Simulation summary

Task: estimate the r2SCAN with HSE06 band edges result for Al substituting for Zn in BaZn(CO3)F2 (P63/m, hexagonal).
Answer: emission linewidth at 300 K for hole capture by the 0 charge state 1.19 eV